Calculations on LiVSi2O6 [C2/c] with r2SCAN+U yield a volume of the unit cell (40 atoms) of 415.6 Å³ and a volume per atom of 10.39 Å³.
With r2SCAN+rVV10, we obtain for Ag2AuBr6 [P2_1/c, monoclinic] a cell volume (Z = 2) of 503.1 Å³ and a volume per atom of 27.95 Å³.
Calculations on RuCo3Ni2Cu2 [P-1, triclinic] with PBEsol yield a volume of the conventional unit cell (8 atoms) of 88.19 Å³.
With r2SCAN, we obtain for cubic RbBH4 [F-43m] a unit cell volume of 333.1 Å³, a number of formula units Z of 4 and a volume per atom of 13.88 Å³.
Calculations on NbNiCu2 [Pmmn, orthorhombic] with N12 yield a cell volume of 102.2 Å³, a number of formula units Z of 2 and a volume per atom of 12.78 Å³.
With r2SCAN+rVV10, we obtain for TlB3O5 [P212121] a cell volume V of 423.4 Å³, a number of formula units Z of 4 and a volume per atom of 11.76 Å³.
Calculations on Nb3N2 [R-3m] with PET-MAD-S 1.6 (machine-learned potential) yield a unit cell volume (hexagonal axes) of 188.6 Å³, a number of atoms in the cell of 15 and a volume per atom of 12.57 Å³.
With LDA, we obtain for GeSiO4 [I-4] a cell volume V of 178.4 Å³ and a number of formula units Z of 2.
With r2SCAN, we obtain for PaVO5 [Pnma, orthorhombic] a volume of the conventional unit cell of 471.5 Å³ and a number of atoms in the cell of 28.
Calculations on NbSSe [P-3m1, trigonal] with PBE+D3(BJ) yield a cell volume V (6 atoms) of 116.6 Å³.
With r2SCAN, we obtain for Sr4Ca2SnGeSe8 [C2/m, monoclinic] a cell volume V of 909.1 Å³ and a number of atoms in the cell of 32.
With SevenNet-0 (machine-learned potential), we obtain for YMnCuSb2 [I-4m2, tetragonal] (remark: not the ground state) a unit cell volume of 213.5 Å³ and a number of formula units Z of 2.